DFT results

VWAl [Cmcm]; DFT-r2SCAN; unscreened plasma energy of free electrons: 4.34 eV; least unscreened plasma energy over polarisations: 3.88 eV; lowest plasmon: 21.78 eV; sunlight absorbed by an opaque piece: 41 %; daylight through a 10 nm film: 16 %; width of hyperbolic range: 0.00 eV
Sc<sub>5</sub>Mg<sub>2</sub>NiPd<sub>2</sub> [P4/mbm, tetragonal]; DFT-r2SCAN; unscreened plasma energy of free electrons: 2.69 eV; least unscreened plasma energy over polarisations: 2.38 eV; lowest plasmon: 11.80 eV; plasmonic quality −ε1/ε2 at 633 nm: 0.35; sunlight absorbed by an opaque piece: 40 %; daylight through a 10 nm film: 30 %
Pd<sub>3</sub>PtAs<sub>2</sub> [Cmc2<sub>1</sub>, orthorhombic]; DFT-r2SCAN; unscreened plasma energy of free electrons: 2.93 eV; least unscreened plasma energy over polarisations: 2.69 eV; lowest plasmon: 17.49 eV; plasmonic quality −ε1/ε2 at 633 nm: 0.14; sunlight absorbed by an opaque piece: 40 %; daylight through a 10 nm film: 23 %
Cu6Al5 [Cmmm]; DFT-r2SCAN; unscreened plasma energy of free electrons: 6.25 eV; least unscreened plasma energy over polarisations: 5.89 eV; lowest plasmon: 15.99 eV; plasmonic quality −ε1/ε2 at 633 nm: 0.03; sunlight absorbed by an opaque piece: 31 %; daylight through a 10 nm film: 12 %